triclinic TlMnIn$_{2}$O$_{6}$ (P1); r2SCAN+U shifted to the HSE06 gap; static refractive index n(0): 2.24; electronic contribution to the dielectric constant: 5.00; RI at 589 nm: 2.39; Δn(λ → ∞): 0.113; optical anisotropy Δn (589 nm): 0.131; photon energy at which the direct absorption coefficient reaches 1 μm⁻¹: 2.44 eV
HgUO2(TeO3)2 (C2/m); r2SCAN+rVV10 shifted to the HSE06 gap; static refractive index n(0): 2.03; electronic contribution to the dielectric constant: 4.14; RI at 589 nm: 2.08; Δn(λ → ∞): 0.102; optical anisotropy Δn (589 nm): 0.101; Abbe number: 29